DFT results

Task: estimate the SCAN result for intermetallic TiHfAu in P4/nmm.
Answer: volume of the unit cell (6 atoms) 109.4 Å³ and volume per atom 18.23 Å³

Task: estimate the r2SCAN+rVV10 result for vanadium chromium nitride (VCrN) in P3̄1m.
Answer: volume of the unit cell (18 atoms) 176.9 Å³

Q: What does Stillinger-Weber (force field) give for HgCdSeTe in Pmm2?
A: The volume of the unit cell is 123.1 Å³ and the number of atoms in the cell is 4.

Task: estimate the PET-MAD-S 1.6 (machine-learned potential) result for Hf2ZnGa in P4/mmm.
Answer: volume of the unit cell (4 atoms) 71.40 Å³

Q: What does GGA-PBEsol give for Sc2TiB6 in R-3m?
A: The volume of the unit cell (hexagonal axes) is 251.9 Å³ and the number of formula units Z is 3.

Q: What does rev-vdW-DF2 give for BAl2N2As in I-4m2?
A: The volume of the unit cell (12 atoms) is 147.8 Å³.

Task: estimate the optB86b-vdW result for TlGaF6 in R-3.
Answer: volume of the unit cell (hexagonal axes, 24 atoms) 319.2 Å³ and volume per atom 13.30 Å³

Q: What does GGA-PBEsol give for intermetallic WRu in P4/mmm?
A: The volume of the unit cell is 28.85 Å³ and the number of formula units Z is 1.

Task: estimate the rev-vdW-DF2 result for RbK2I2 in P4/nmm.
Answer: volume of the unit cell (10 atoms) 531.5 Å³ and volume per atom 53.15 Å³

Task: estimate the r²SCAN result for intermetallic Rh₇In in Fm3̄m.
Answer: volume of the unit cell (Z = 4) 458.9 Å³

Q: What does r²SCAN give for intermetallic Mg₂IrZn₂ in C2/c?
A: The volume of the unit cell is 310.4 Å³ and the number of atoms in the cell is 20.

Task: estimate the EAM (force field) result for intermetallic Al₅Cu₂Ni₃ in C2/m.
Answer: volume of the unit cell 300.1 Å³ and number of formula units Z 2

Task: estimate the GGA-PBE result for gallium aluminum sulfide (GaAlS₃) in R32.
Answer: volume of the unit cell (hexagonal axes, Z = 6) 543.8 Å³ and volume per atom 18.13 Å³

Task: estimate the LDA result for Li2MgHgBi2 in P-4m2.
Answer: volume of the unit cell 151.1 Å³, number of atoms in the cell 6 and volume per atom 25.18 Å³

Task: estimate the GGA-PBE result for Ge2Sc2S2Te3 in Cm.
Answer: volume of the unit cell 477.1 Å³ and number of formula units Z 2

Task: estimate the PET-MAD-S 1.6 (machine-learned potential) result for In₃Ga₃SbAs₅ in Cm.
Answer: volume of the unit cell 638.2 Å³ and number of atoms in the cell 24